{"compound": "orthorhombic InTe2", "space_group": "Cmcm", "method": "r²SCAN+rVV10", "heat of formation [eV/atom]": -0.29}
{"compound": "ZnSTe (Te content 87.5%)/Hg0.5625Zn0.4375S0.6875Se0.3125 on InP(110)", "method": "HSE06+SOC", "CBO (Hg0.5625Zn0.4375S0.6875Se0.3125 − ZnS0.125Te0.875) [eV]": -1.696, "VBO (ZnS0.125Te0.875 − Hg0.5625Zn0.4375S0.6875Se0.3125) [eV]": 0.782, "calculated bandgap of ZnS0.125Te0.875 [eV]": 1.898, "calculated bandgap of Hg0.5625Zn0.4375S0.6875Se0.3125 [eV]": 0.984}
{"compound": "titanite-type CaSi2O5", "space_group": "C2/c", "method": "r2SCAN meta-GGA", "maximum phonon wavenumber [cm-1]": 1073, "highest zone-center longitudinal optical phonon frequency [cm-1]": 1052, "average phonon frequency [cm-1]": 503, "Debye characteristic temperature from the first moment of the phonon spectrum [K]": 965, "largest gap in the phonon spectrum [cm-1]": 0, "zero-point vibrational energy (ZPVE) [meV/atom]": 93.6}
{"compound": "Mg2AuZn", "space_group": "Cmcm", "method": "r2SCAN meta-GGA", "ħω_p [eV]": 6.11, "RMS Fermi velocity [×10⁵ m/s]": 10.7, "product of resistivity and mean free path [×10⁻¹⁶ Ω m²]": 14.9, "lowest Drude plasma frequency [eV]": 4.69, "maximum Drude plasma frequency [eV]": 7.25, "ρλ product along the best axis [×10⁻¹⁶ Ω m²]": 11.6}